Simulation summary

Formula, Symmetry, Functional, Result
FeRh2O6, P-31m, r2SCAN+U, field gradient Vzz (Fe) 0.19 ×10²¹ V/m²; field gradient's asymmetry (Fe) 0.00; field gradient Vzz (Rh) 3.26 ×10²¹ V/m²; field gradient's asymmetry (Rh) 0.00; field gradient Vzz (O) -6.76 ×10²¹ V/m²; field gradient's asymmetry (O) 0.15
HgS, P42/mnm, r2SCAN+rVV10, field gradient Vzz (S) -3.89 ×10²¹ V/m²; field gradient's asymmetry (S) 0.81; quadrupole coupling size (S) 6.53 MHz; highest NQR line (S) 3.61 MHz
CaSbF5, "Cc, no. 9", r2SCAN, field gradient Vzz (Ca) 3.03 ×10²¹ V/m²; field gradient's asymmetry (Ca) 0.26; quadrupole coupling size (Ca) 2.99 MHz; highest NQR line (Ca) 0.637 MHz; field gradient Vzz (Sb) -25.8 ×10²¹ V/m²; field gradient's asymmetry (Sb) 0.38
In2SrBaCl6, "R3, no. 146", r2SCAN+rVV10, field gradient Vzz (Ba) 6.86 ×10²¹ V/m²; field gradient's asymmetry (Ba) 0.00; quadrupole coupling size (Ba) 39.1 MHz; highest NQR line (Ba) 19.6 MHz; field gradient Vzz (Sr) 3.98 ×10²¹ V/m²; field gradient's asymmetry (Sr) 0.00
RhCu2Se4, "P2/m, no. 10", r2SCAN, field gradient Vzz (Cu) 4.53 ×10²¹ V/m²; field gradient's asymmetry (Cu) 0.26; quadrupole coupling size (Cu) 24.1 MHz; highest NQR line (Cu) 12.2 MHz; field gradient Vzz (Rh) -1.82 ×10²¹ V/m²; field gradient's asymmetry (Rh) 0.55
PtIrTi2, "P4/mmm, no. 123", r2SCAN, field gradient Vzz (Ti) -0.40 ×10²¹ V/m²; field gradient's asymmetry (Ti) 0.04; quadrupole coupling size (Ti) 2.39 MHz; highest NQR line (Ti) 0.513 MHz
Ba2O3H2, "C2/m, no. 12", r2SCAN, field gradient Vzz (Ba) 11.2 ×10²¹ V/m²; field gradient's asymmetry (Ba) 0.53; quadrupole coupling size (Ba) 63.8 MHz; highest NQR line (Ba) 33.4 MHz; field gradient Vzz (H) 2.89 ×10²¹ V/m²; field gradient's asymmetry (H) 0.03
Al2V, "I41/amd, no. 141", r2SCAN, field gradient Vzz (V) -1.64 ×10²¹ V/m²; field gradient's asymmetry (V) 0.49; quadrupole coupling size (V) 2.07 MHz; highest NQR line (V) 0.432 MHz
Pt3TiSc2, "Immm, no. 71", r2SCAN, field gradient Vzz (Sc) -1.18 ×10²¹ V/m²; field gradient's asymmetry (Sc) 0.88; quadrupole coupling size (Sc) 6.26 MHz; highest NQR line (Sc) 1.23 MHz; field gradient Vzz (Ti) 2.43 ×10²¹ V/m²; field gradient's asymmetry (Ti) 0.28
Ti2Rh, Cmcm, r2SCAN, field gradient Vzz (Rh) 4.43 ×10²¹ V/m²; field gradient's asymmetry (Rh) 0.12
V2O6As, "P212121, no. 19", r2SCAN+U, field gradient Vzz (As) -4.44 ×10²¹ V/m²; field gradient's asymmetry (As) 0.41; quadrupole coupling size (As) 33.4 MHz; highest NQR line (As) 17.1 MHz
NH4Ge3O8B, "P-1, no. 2", r2SCAN, field gradient Vzz (N) 0.65 ×10²¹ V/m²; field gradient's asymmetry (N) 0.47; quadrupole coupling size (N) 0.322 MHz; highest NQR line (N) 0.279 MHz; field gradient Vzz (B) -0.24 ×10²¹ V/m²; field gradient's asymmetry (B) 0.96
CeRb2Te3O12, "R-3m, no. 166", r2SCAN, field gradient Vzz (Te) -19.2 ×10²¹ V/m²; field gradient's asymmetry (Te) 0.29
Tm(HCO2)3, "R3m, no. 160", r2SCAN, field gradient Vzz (H) 2.38 ×10²¹ V/m²; field gradient's asymmetry (H) 0.06; quadrupole coupling size (H) 0.164 MHz; highest NQR line (H) 0.126 MHz; field gradient Vzz (C) 4.55 ×10²¹ V/m²; field gradient's asymmetry (C) 0.68
CrBaLi3N3, "R-3, no. 148", r2SCAN, field gradient Vzz (N) 0.95 ×10²¹ V/m²; field gradient's asymmetry (N) 0.65; quadrupole coupling size (N) 0.471 MHz; highest NQR line (N) 0.429 MHz
Ba8CuN2, C2/m, r2SCAN+rVV10, field gradient Vzz (Cu) 3.71 ×10²¹ V/m²; field gradient's asymmetry (Cu) 0.70; quadrupole coupling size (Cu) 19.7 MHz; highest NQR line (Cu) 10.6 MHz; field gradient Vzz (N) -0.50 ×10²¹ V/m²; field gradient's asymmetry (N) 0.97
LiVO(PO4)·2H2O, "Cmce, no. 64", r2SCAN+U, field gradient Vzz (Li) 0.078 ×10²¹ V/m²; field gradient's asymmetry (Li) 0.36; quadrupole coupling size (Li) 0.076 MHz; highest NQR line (Li) 0.039 MHz; field gradient Vzz (V) 8.22 ×10²¹ V/m²; field gradient's asymmetry (V) 0.01
Cu2CeRbP2, "P-3m1, no. 164", r2SCAN, field gradient Vzz (Rb) -8.38 ×10²¹ V/m²; field gradient's asymmetry (Rb) 0.00; quadrupole coupling size (Rb) 27.1 MHz; highest NQR line (Rb) 13.5 MHz; field gradient Vzz (Cu) 10.4 ×10²¹ V/m²; field gradient's asymmetry (Cu) 0.00
La2YGaO, P4/mmm, r2SCAN, field gradient Vzz (Ga) -2.79 ×10²¹ V/m²; field gradient's asymmetry (Ga) 0.00; quadrupole coupling size (Ga) 11.6 MHz; highest NQR line (Ga) 5.78 MHz; field gradient Vzz (O) 0.46 ×10²¹ V/m²; field gradient's asymmetry (O) 0.00
AlZnNi3La, "P2/m, no. 10", r2SCAN, field gradient Vzz (La) 13.8 ×10²¹ V/m²; field gradient's asymmetry (La) 0.46; quadrupole coupling size (La) 68.8 MHz; highest NQR line (La) 14.4 MHz; field gradient Vzz (Zn) 5.96 ×10²¹ V/m²; field gradient's asymmetry (Zn) 0.08
Ga3AsTe3, "Cm, no. 8", r2SCAN+rVV10, field gradient Vzz (As) 2.18 ×10²¹ V/m²; field gradient's asymmetry (As) 0.55; quadrupole coupling size (As) 16.4 MHz; highest NQR line (As) 8.60 MHz
C4H4O2N2, "P21/c, no. 14", r2SCAN+rVV10, field gradient Vzz (O) 25.4 ×10²¹ V/m²; field gradient's asymmetry (O) 0.54; quadrupole coupling size (O) 15.7 MHz; highest NQR line (O) 4.48 MHz; field gradient Vzz (N) 3.45 ×10²¹ V/m²; field gradient's asymmetry (N) 0.22
Sr2Ni4SnSb3, P-4m2, r2SCAN, field gradient Vzz (Sr) 1.53 ×10²¹ V/m²; field gradient's asymmetry (Sr) 0.72; quadrupole coupling size (Sr) 11.3 MHz; highest NQR line (Sr) 1.80 MHz; field gradient Vzz (Sn) -18.2 ×10²¹ V/m²; field gradient's asymmetry (Sn) 0.00
C15H12MoN2O6, "P-1, no. 2", r2SCAN+rVV10, field gradient Vzz (Mo) -8.56 ×10²¹ V/m²; field gradient's asymmetry (Mo) 0.55; quadrupole coupling size (Mo) 4.55 MHz; highest NQR line (Mo) 1.30 MHz